When Nb₂CAs MAX phase is calculated with vdW-DF2, the shear modulus (isotropic average) is 99.7 GPa, the polycrystalline Young's modulus E is 249 GPa, the isotropic Poisson ratio ν is 0.251, the C11 is 273 GPa, the C12 is 97.9 GPa and the C13 is 117 GPa.
When rock salt NaCl is calculated with HSEsol, the shear modulus (isotropic average) is 16.1 GPa, the polycrystalline Young's modulus E is 40.3 GPa, the isotropic Poisson ratio ν is 0.249, the C11 is 56.8 GPa, the C12 is 11.8 GPa and the C13 is 11.8 GPa. In the lab, it shows a shear modulus of 14.76 GPa (rock salt, 300 K, Hill average from single-crystal constants, ultrasonic pulse), a Young's modulus of 39 GPa (rock salt, approximate value), a Poisson's ratio of 0.255 (rock salt, 295 K, Hill average of measured single-crystal constants, ultrasonic pulse), a C11 of 49 GPa (NaCl structure, 298 K, adiabatic) and a C12 of 12.6 GPa (single crystal).